Simulation summary

- orthorhombic tridymite (SiO₂) in C222₁: GGA-PBEsol unit cell volume 369.2 Å³, number of atoms in the cell 24, volume per atom 15.38 Å³
- Mg2Cd2InAsSe4 in R3m: r²SCAN unit cell volume (hexagonal axes, Z = 3) 833.7 Å³
- Cu₂PbPAs in P4mm: GGA-PBEsol conventional cell volume (5 atoms) 101.4 Å³
- SrAg₅Al₇ in Imm2: r²SCAN cell volume (Z = 2) 470.9 Å³, volume per atom 18.11 Å³
- BaCd₃Te₄ in Pm-3m: GGA-PBE cell volume V (8 atoms) 271.3 Å³
- Co₄Ni₅PtCu₂ in I4/mmm: r²SCAN unit cell volume (24 atoms) 268.3 Å³
- In₂BSb₃ in P-3m1: r²SCAN cell volume V 145.1 Å³, number of formula units Z 1, volume per atom 24.18 Å³
- ScInYN₃ in P-3m1: GGA-PBE cell volume (Z = 2) 157.1 Å³
- body-centered cubic Re: GGA-PBEsol unit cell volume 29.38 Å³, number of atoms in the cell 2, volume per atom 14.69 Å³
- Cd₅Te₄S in P3m1: r2SCAN+rVV10 conventional cell volume 651.6 Å³, number of formula units Z 2
- Sc₆CuTeSe in P-6: GGA-PBEsol unit cell volume (9 atoms) 181.4 Å³
- CsTiSe₂ in C2/c: r²SCAN volume of the conventional unit cell 576.1 Å³, number of formula units Z 4, volume per atom 36.01 Å³
- NaCl: vdW-DF-C09 conventional cell volume 176.6 Å³, number of formula units Z 4, volume per atom 22.08 Å³
- TaMo₂WTe₈ in Imm2: rVV10 volume of the unit cell 653.1 Å³, number of atoms in the cell 24, volume per atom 27.21 Å³
- RbLaSe₂ in R-3m: WC conventional cell volume (hexagonal axes, Z = 3) 399.1 Å³, volume per atom 33.26 Å³
- Co₂Be in I4/mcm: GGA-PBE volume of the conventional unit cell (12 atoms) 114.4 Å³, volume per atom 9.530 Å³
- InGa₂N₂As in P3m1: LDA cell volume V 94.47 Å³, number of atoms in the cell 6
- hcp Ru in P63/mmc: RPBE volume of the conventional unit cell 27.93 Å³, number of atoms in the cell 2
- K₂CaZnF₆ in Fm-3m: PET-MAD-S 1.6 (machine-learned potential) cell volume 601.2 Å³, number of atoms in the cell 40
- gamma-SeO₂ in Pmc2₁: rev-vdW-DF2 volume of the unit cell 341.5 Å³, number of atoms in the cell 24, volume per atom 14.23 Å³
- Pb₃O₂(OH)₂ in R3c: vdW-DF-cx cell volume V (hexagonal axes) 1891 Å³, number of atoms in the cell 108
- Pb₂Cd₂SSe₃ in R3m: GGA-PBEsol unit cell volume (hexagonal axes) 587.1 Å³, number of formula units Z 3
- CaScAgIn in F-43m: r²SCAN unit-cell volume 378.4 Å³, number of formula units Z 4
- NH₄AuWSe₄ in I-4: r2SCAN+rVV10 unit cell volume 395.1 Å³, number of formula units Z 2, volume per atom 17.96 Å³